Simulation summary

r2SCAN+rVV10 run on cubic VN(100)/InSe(0001) [P-6m2] (remark: this method failed a lab check: work of separation) finished: interfacial work of separation = 0.43 J m⁻²
r2SCAN meta-GGA run on Ho2O2(SO4) (holmium oxysulfate) (space group C2/c) finished: elastic stiffness C44 = 86.8 GPa, elastic stiffness C55 = 48.1 GPa, elastic stiffness C66 = 45.2 GPa, elastic stiffness C15 = -13.0 GPa, elastic stiffness C25 = 14.7 GPa, elastic stiffness C35 = 4.9 GPa
r2SCAN+U run on TaFeSr2O6 (space group P2_1/c), (001) face, terminated by 2 O, with FeTa beneath and, on the other side, Sr2O2-terminated, with 2 O beneath finished: mean surface energy γ = 1.30 J m⁻², offset of occupied surface levels above the VB edge = 0.72 eV, half the trace of the mean surface stress tensor (tensile positive) = 2.1 N/m
r2SCAN meta-GGA run on Zr3Pt3ZnIn2 (space group Amm2) finished: density of states at the Fermi level with spin-orbit coupling = 0.29 per eV per atom
r2SCAN+rVV10 run on C6H6CdN8O4 (space group C2/c), (001) face, terminated by O (out of CO2N2), with CON2 (out of CO2N2), H, CNH, NH, CdC2, NH, CNH, H and CO2N2 beneath finished: computed band gap at the surface = 3.75 eV
MS-PBEl run on TaVSi2As2 (space group P4mm), neutral Ta-on-As antisite (next to 4 As, 4 Ta and 1 V), 24-atom cell finished: DOS within ~0.4 eV of E_F = 0.311 states/eV per atom
r2SCAN shifted to the HSE06 gap run on LaCuS2O8 (space group P-3m1) finished: static refractive index n(0) = 1.67, ε_inf = 2.80, index of refraction n for 589 nm light = 1.69, birefringence in the long-wavelength limit = 0.031, Δn(589 nm) = 0.036, Abbe no. = 51
r2SCAN+rVV10 run on CoRuTa2Si2 (space group R-3m), (11-20) face, 7.8 Å thick film finished: computed band gap = 0.00 eV